Computed values

With r²SCAN, we obtain for a (110)-oriented Cd1 Ge2 Y2 surface (space group P4/mbm) (outermost layer Y, subsurface 2 Cd) a vacuum work function of 3.41 eV.